* orthorhombic Co6HfTaTiSi6 (Fmm2): PET-OMat-S (machine-learned potential) volume of the conventional unit cell 779.7 Å³, number of formula units Z 4, volume per atom 12.99 Å³
* rhombohedral MgNiAl6V8O32 (R3): r2SCAN+rVV10 volume of the conventional unit cell (hexagonal axes, 144 atoms) 1773 Å³, volume per atom 12.31 Å³
* Si2H2Te (P21/m): r2SCAN+rVV10 volume of the unit cell (Z = 2) 208.1 Å³, volume per atom 20.81 Å³
* chalcopyrite BeSiAs2: HSEsol volume of the conventional unit cell (16 atoms) 296.3 Å³
* scheelite-type NaO4I (I4_1/a): LDA unit cell volume 309.1 Å³, number of formula units Z 4
* tetragonal AuCu2Zn (I-4m2): PBEsol cell volume V 106.5 Å³, number of atoms in the cell 8, volume per atom 13.31 Å³
* CoCrI4 (P21212): r2SCAN+U+rVV10 unit cell volume (Z = 2) 386.8 Å³
* GdPt2B2C (I4/mmm): r2SCAN unit cell volume 155.3 Å³, number of atoms in the cell 12, volume per atom 12.94 Å³
* orthorhombic HfSnO4 (Pmma): r2SCAN+D3(BJ)-ATM volume of the conventional unit cell 243.0 Å³, number of atoms in the cell 12
* tetragonal PdPt4Cu (P4/mmm): r2SCAN unit-cell volume 87.66 Å³, number of formula units Z 1
* cubic LuYFe4 (F-43m): PBEsol unit cell volume (24 atoms) 352.9 Å³
* LiScO2 (P63/mmc): LDA conventional cell volume (Z = 2) 96.22 Å³, volume per atom 12.03 Å³
* rhombohedral Mg3AsP (R-3): r2SCAN+rVV10 cell volume V (hexagonal axes, 30 atoms) 643.8 Å³
* thortveitite-type Mg2As2O7 (C2/m): PET-OMat-S (machine-learned potential) unit cell volume 270.9 Å³, number of atoms in the cell 22
* hexagonal RbCuTe (P6_3/mmc): PBE volume of the unit cell (Z = 2) 191.7 Å³
* graphite (C) (P63/mmc): GFN1-xTB (tight binding) conventional cell volume 34.22 Å³, number of atoms in the cell 4